Simulation summary

With DFT-r2SCAN, we obtain for Gd2RuOsP2O2 [P-4m2, no. 115] an interband imaginary permittivity ε″ at 3 eV of 7.9 and an interband imaginary permittivity ε″ at 5 eV of 3.7.
With DFT-HSE06, we obtain for the (10-10) surface of LaIr [P63/mmc] (15.4 Å film) (remark: doubtful: it includes the strain energy of another functional's geometry) a γ_surf of 1.0 J/m^2.
Calculations on Si_{Al}-V_{La} in rhombohedral perovskite LaAlO3 with DFT-HSE06 (remark: the host may rearrange around Si_Al–v_La(+1)) yield a M_tot (q = +1) of 1 μ_B.
With DFT-r2SCAN, we obtain for V8W5 [R-3m, no. 166] a bulk resistivity times mean free path along the axis where the product is largest of 26.0 ×10⁻¹⁶ Ω m².